DFT results

With HSE06 hybrid DFT, we obtain for WZnSrO5 (C2/c, no. 15) a unit cell volume (Z = 4) of 438.9 Å³. With DFT (PBEsol), we obtain for VMg3O4 (Cmmm, no. 65) (remark: not the ground state) a volume of the unit cell (16 atoms) of 151.8 Å³. With SevenNet-0+D3(BJ) (machine-learned potential), we obtain for CdSr2TeO6 (C2/m, no. 12) a cell volume (20 atoms) of 279.3 Å³ and a volume per atom of 13.96 Å³. Calculations on Cu2Li5Na2Cl11 (P-1, no. 2) with r2SCAN meta-GGA yield a cell volume V (20 atoms) of 414.2 Å³ and a volume per atom of 20.71 Å³.